DFT results

Calculations on ZnAgCa in C2/m with r²SCAN yield an elastic constant (C11) of 74.1 GPa, an elastic constant (C12) of 48.5 GPa, an elastic constant (C13) of 35.3 GPa, an elastic constant (C22) of 82.1 GPa, an elastic constant (C23) of 43.1 GPa and an elastic constant (C33) of 72.6 GPa.
Calculations on Ni3Se4O10Cl2 in C2/m with r2SCAN+U yield an elastic constant (C11) of 61.3 GPa, an elastic constant (C12) of 28.4 GPa, an elastic constant (C13) of 33.9 GPa, an elastic constant (C22) of 127 GPa, an elastic constant (C23) of 35.7 GPa and an elastic constant (C33) of 86.3 GPa.
Calculations on Ca2Pt3Sn5 in Pnma with r²SCAN yield an elastic constant (C11) of 135 GPa, an elastic constant (C12) of 75.3 GPa, an elastic constant (C13) of 54.1 GPa, an elastic constant (C22) of 148 GPa, an elastic constant (C23) of 66.9 GPa and an elastic constant (C33) of 152 GPa.
Calculations on Sn2Ru3Nb2 in R3m with r²SCAN yield an elastic constant (C11) of 333 GPa, an elastic constant (C12) of 150 GPa, an elastic constant (C13) of 136 GPa, an elastic constant (C33) of 327 GPa, an elastic constant (C44) of 87.2 GPa and an elastic constant (C14) of 1.5 GPa.
Calculations on CuGa5S8 in C2 with r²SCAN yield an elastic constant (C44) of 43.6 GPa, an elastic constant (C55) of 19.4 GPa, an elastic constant (C66) of 43.9 GPa, an elastic constant (C15) of 0.4 GPa, an elastic constant (C25) of 0.0 GPa and an elastic constant (C35) of -0.3 GPa.
Calculations on Al3Ga8In3 in Immm with r²SCAN yield an elastic constant (C44) of 16.4 GPa and an elastic constant (C55) of 12.4 GPa.
With r²SCAN, we obtain for terbium tantalate in P2/c an elastic constant (C11) of 324 GPa, an elastic constant (C12) of 101 GPa, an elastic constant (C13) of 131 GPa, an elastic constant (C22) of 213 GPa, an elastic constant (C23) of 101 GPa and an elastic constant (C33) of 329 GPa.
With r²SCAN, we obtain for La2GeN in Cmcm an elastic constant (C44) of 41.3 GPa, an elastic constant (C55) of 56.0 GPa and an elastic constant (C66) of 45.7 GPa.
Calculations on HoCrB4 in Pbam with r²SCAN yield an elastic constant (C11) of 526 GPa, an elastic constant (C12) of 68.7 GPa, an elastic constant (C13) of 71.7 GPa, an elastic constant (C22) of 522 GPa, an elastic constant (C23) of 77.2 GPa and an elastic constant (C33) of 408 GPa.
Calculations on TaSi in Immm with r²SCAN yield an elastic constant (C11) of 240 GPa, an elastic constant (C12) of 108 GPa, an elastic constant (C13) of 122 GPa, an elastic constant (C22) of 342 GPa, an elastic constant (C23) of 140 GPa and an elastic constant (C33) of 464 GPa.
With r²SCAN, we obtain for Ti4MnN5 in I4/m an elastic constant (C16) of -6.6 GPa.
With r2SCAN+rVV10, we obtain for RbPrTe4 in P4/nbm an elastic constant (C11) of 59.6 GPa, an elastic constant (C12) of 33.4 GPa, an elastic constant (C13) of 13.6 GPa, an elastic constant (C33) of 37.3 GPa, an elastic constant (C44) of 13.6 GPa and an elastic constant (C66) of 37.4 GPa.
Calculations on ZnMo3Ti4 in Pmmm with r²SCAN yield an elastic constant (C11) of 236 GPa, an elastic constant (C12) of 120 GPa, an elastic constant (C13) of 142 GPa, an elastic constant (C22) of 213 GPa, an elastic constant (C23) of 122 GPa and an elastic constant (C33) of 232 GPa.
With r2SCAN+rVV10, we obtain for Ru2TeSe3 in Pm an elastic constant (C44) of 64.7 GPa, an elastic constant (C55) of 21.6 GPa, an elastic constant (C66) of 22.4 GPa, an elastic constant (C15) of -2.8 GPa, an elastic constant (C25) of 9.7 GPa and an elastic constant (C35) of -13.7 GPa.
With r²SCAN, we obtain for Sc2MgPt4Ga in R-3m an elastic constant (C11) of 199 GPa, an elastic constant (C12) of 140 GPa, an elastic constant (C13) of 114 GPa, an elastic constant (C33) of 240 GPa, an elastic constant (C44) of 14.1 GPa and an elastic constant (C14) of -20.4 GPa.
Calculations on TiZr3Si4 in Pm with r²SCAN yield an elastic constant (C46) of -2.0 GPa.